Computed values

Compound  Space group  System  Method  Remark  Substitution energy [eV]
SrTi₂Nb₂O₆  Cmmm  sulfur at the oxygen position (3-fold site), 1 out of 18  HSE06  doubtful: it includes the strain energy of another functional's geometry  3.0
Mg₂LaTaN₄  Pmn2₁  phosphorus at the nitrogen position (site 1 of 3), 1 out of 16  GGA-PBEsol  -  1.3
PdSn₅  Fmmm  gallium at the tin position (site 1 of 3), 1 out of 20  MACE-MPA-0 (machine-learned potential)  -  -0.1
Ba₂ZnO₃  C2/c  sodium at the barium position (site 2 of 2), 1 out of 8  r²SCAN-L  doubtful: it includes the strain energy of another functional's geometry  3.9
HfPd₉Zn₂  P4/mmm  magnesium at the zinc position, 1 out of 4  r²SCAN  -  -0.6
NaCl-type tin(II) selenide  -  ruthenium at the tin position, 1 out of 16  HSE06  doubtful: it includes the strain energy of another functional's geometry  1.5